Calculated properties

## Sn$_{3}$ZnPt$_{4}$Ca$_{2}$ (space group P$\bar{4}$m2, #115)
r²SCAN results
energy above hull: 67 meV/atom
cohesive energy: 4.60 eV/atom
states at Fermi level: 0.54 per eV per atom
unenhanced Sommerfeld coefficient: 12.6 mJ/(mol K²)
density: 10 g/cm³
formation energy with spin-orbit coupling: -0.753 eV/atom

## Ta3MnFe8 (space group R3m)
r²SCAN results
energy above hull: 0.0 meV/atom
cohesive energy: 5.47 eV/atom
states at Fermi level: 0.57 per eV per atom
unenhanced Sommerfeld coefficient: 16.0 mJ/(mol K²)
density: 10.94 g/cm³
formation energy with spin-orbit coupling: -0.104 eV/atom

## Mo$_{3}$Ti$_{3}$B$_{4}$ (space group Amm2, #38)
r²SCAN results
energy above hull: 17 meV/atom
cohesive energy: 6.28 eV/atom
states at Fermi level: 0.35 per eV per atom
unenhanced Sommerfeld coefficient: 8.1 mJ/(mol K²)
density: 6.98 g/cm³

## RhCo$_{2}$W (space group Amm2, #38)
r²SCAN results
energy above hull: 90 meV/atom
cohesive energy: 5.72 eV/atom
states at Fermi level: 0.51 per eV per atom
unenhanced Sommerfeld coefficient: 4.84 mJ/(mol K²)
density: 13.37 g/cm³
formation energy with spin-orbit coupling: -0.002 eV/atom

## ZnNi$_{3}$Zr$_{3}$ (space group Cmcm, #63)
r²SCAN results
energy above hull: 55 meV/atom
cohesive energy: 5.04 eV/atom
states at Fermi level: 0.93 per eV per atom
unenhanced Sommerfeld coefficient: 15.40 mJ/(mol K²)
density: 7.58 g/cm³

## AlRuFeMn (space group F$\bar{4}$3m, #216)
r²SCAN results
energy above hull: 136 meV/atom
cohesive energy: 4.71 eV/atom
states at Fermi level: 0.67 per eV per atom
unenhanced Sommerfeld coefficient: 6.32 mJ/(mol K²)
density: 7.71 g/cm³

## AlIr$_{4}$Ca$_{2}$Ge$_{3}$ (space group P$\bar{4}$m2, #115)
r²SCAN results
energy above hull: 37 meV/atom
cohesive energy: 5.55 eV/atom
states at Fermi level: 0.38 per eV per atom
unenhanced Sommerfeld coefficient: 9.0 mJ/(mol K²)
density: 10.16 g/cm³
formation energy with spin-orbit coupling: -0.743 eV/atom

## Ag$_{4}$La$_{2}$Ca$_{3}$ (space group P$\bar{3}$m1, #164)
r²SCAN results
energy above hull: 77 meV/atom
cohesive energy: 3.04 eV/atom
states at Fermi level: 0.73 per eV per atom
unenhanced Sommerfeld coefficient: 15.57 mJ/(mol K²)
density: 5.50 g/cm³